Calculated properties

Task: estimate the r2SCAN result for Yb₂MnS₄ (space group Fd-3m, no. 227).
Answer: volume of the unit cell (56 atoms) 1308 Å³

Task: estimate the HSE06 result for Rb₂TiBr₄I₂ (space group C2/m, no. 12).
Answer: volume of the unit cell (Z = 2) 671.4 Å³ and volume per atom 37.30 Å³

Q: What does r2SCAN give for LaTiVO₆ (space group P-1, no. 2)?
A: The unit-cell volume (72 atoms) is 915.8 Å³.

Task: estimate the PBE result for SmPd₂Al₃ (space group P6/mmm, no. 191).
Answer: conventional cell volume 108.7 Å³, number of formula units Z 1 and volume per atom 18.11 Å³

Task: estimate the PBEsol result for BaZrSe₃ (barium zirconium selenide) (space group Cmmm, no. 65).
Answer: unit cell volume 557.6 Å³ and number of formula units Z 4

Q: What does MACE-MPA-0 (machine-learned potential) give for IrNiSi₄ (space group R-3m, no. 166)?
A: The volume of the conventional unit cell (hexagonal axes, Z = 6) is 525.7 Å³.

Task: estimate the MS2 result for Si₄GeC₃ (space group P-43m, no. 215).
Answer: conventional cell volume (8 atoms) 101.9 Å³

Task: estimate the r²SCAN+rVV10 result for Zr₂P₂S (space group P-3m1, no. 164).
Answer: volume of the conventional unit cell 96.71 Å³ and number of atoms in the cell 5